First-principles data

compound	space group	functional	remark	result
MnCl2	C2/m	DFT (LDA)	-	unit cell volume (6 atoms) 122.0 Å³; volume per atom 20.33 Å³
Pd2CoFe9	P4/mmm, no. 123	DFT (PBEsol)	-	volume of the conventional unit cell 144.7 Å³; number of atoms in the cell 12
AlIn2Mn5	I4/mmm, no. 139	MACE-MPA-0 (machine-learned potential)	doubtful: it relaxed to a cell whose proportions differ from the given one's by over 8%	unit-cell volume (16 atoms) 239.9 Å³
CaCdMg2S4	Cm, no. 8	DFT (LDA)	-	unit cell volume (16 atoms) 390.3 Å³
Mg2La3SbO9	P-3c1, no. 165	DFT (r2SCAN)	-	volume of the unit cell 380.1 Å³; number of atoms in the cell 30
B1 KF	-	PBE+D3(BJ)	-	unit cell volume 154.3 Å³; number of formula units Z 4
CoAlMn2C4	C2, no. 5	DFT (r2SCAN)	doubtful	unit-cell volume (16 atoms) 169.6 Å³
In2OTe2	I41md	DFT (r2SCAN)	-	unit cell volume 798.5 Å³; number of atoms in the cell 20
C15 V2Zr	-	BLYP	-	unit cell volume 409.4 Å³; number of formula units Z 8
Zn2MgS3	Pmn21, no. 31	PET-OMAD-S (machine-learned potential)	-	unit cell volume (12 atoms) 243.3 Å³
Al2GaN3	I-4m2, no. 119	DFT (PBEsol)	-	conventional cell volume (Z = 2) 129.2 Å³; volume per atom 10.77 Å³
CaNiC	P42/mmc	vdW-DF-cx	-	cell volume (6 atoms) 93.26 Å³; volume per atom 15.54 Å³
Co8Si	I4/mmm, no. 139	SevenNet-0 (machine-learned potential)	-	cell volume V (Z = 2) 195.1 Å³
In2Sr3P4	Pnnm, no. 58	DFT (r2SCAN)	-	conventional cell volume 487.3 Å³; number of formula units Z 2
Ta2P	P-62m, no. 189	DFT (r2SCAN)	-	unit-cell volume 139.5 Å³; number of formula units Z 3; volume per atom 15.50 Å³
HfSb	P63/mmc, no. 194	DFT (r2SCAN)	-	cell volume 193.6 Å³; number of formula units Z 4